Computed values

CoFe [P21/m] by EAM (force field) => volume of the unit cell (Z = 2) 45.44 Å³
NbPt3 [Pm-3m] by r2SCAN => volume of the unit cell (4 atoms) 62.75 Å³
Ga4NbO16P2V [I-4] by SG4 => volume of the unit cell (48 atoms) 861.8 Å³
rock-salt BaS [Fm-3m] by HSE06+D3 => volume of the unit cell 251.4 Å³, number of atoms in the cell 8
Au2Cd2MgY [P-3m1] by AM05 => volume of the unit cell (Z = 1) 123.7 Å³
Pt5Ti3 [Amm2] by r2SCAN => volume of the unit cell (16 atoms) 244.6 Å³
AlB5N4P2 [Cm] by GFN1-xTB (tight binding) (remark: doubtful: it relaxed to a cell whose proportions differ from the given one's by over 8%) => volume of the unit cell 311.9 Å³, number of atoms in the cell 24
Ba3Mg8Zn [R3m] by r2SCAN => volume of the unit cell (hexagonal axes) 1128 Å³, number of formula units Z 3
Au3W [Fm-3m] by PBEsol => volume of the unit cell (Z = 4) 268.5 Å³
aluminum niobate [P2/c] by SevenNet-l3i5 (machine-learned potential) => volume of the unit cell (12 atoms) 125.0 Å³
TiTaCN [P3m1] by PBEsol => volume of the unit cell 42.04 Å³, number of formula units Z 1, volume per atom 10.51 Å³
La2YF3At6 [Cm] by r2SCAN+rVV10 => volume of the unit cell (24 atoms) 760.4 Å³